crystal & symmetry & functional & result \\
\hline
Sc4Zn3AgSn4 & Imm2 & r2SCAN & unit cell volume 483.2 Å³; number of formula units Z 2 \\
RbKAu2Se2 & P-3m1 & LDA & volume of the unit cell 159.4 Å³; number of atoms in the cell 6; volume per atom 26.57 Å³ \\
MgTe & P42/mnm & r2SCAN & unit cell volume (8 atoms) 281.9 Å³ \\
BPSe4 & I-4 & PBE & conventional cell volume (Z = 2) 289.0 Å³; volume per atom 24.09 Å³ \\
cubic BAs & F-43m & PBE & cell volume V (Z = 4) 111.7 Å³ \\
Zr2Co3Ni4 & Fmmm & r2SCAN & volume of the unit cell (36 atoms) 461.5 Å³ \\
ScInN2 & P4/nmm & r2SCAN & unit cell volume (8 atoms) 96.13 Å³ \\
Co (cobalt) & I4/mmm & PBE & unit-cell volume (2 atoms) 22.08 Å³ \\
InAl3SbAs3 & P3m1 & LDA & unit-cell volume 201.7 Å³; number of atoms in the cell 8; volume per atom 25.21 Å³ \\
BiGeSbTe4 & I-4m2 & PET-MAD-S 1.6 (machine-learned potential) & unit-cell volume (14 atoms) 460.7 Å³ \\
La2CoMnO6 (lanthanum cobalt manganite) & P2_1/c & r²SCAN+U & unit-cell volume (20 atoms) 237.0 Å³ \\
NbS2 (niobium disulfide) & P6_3/mmc & PBE+D3(BJ) & unit cell volume (Z = 2) 108.6 Å³ \\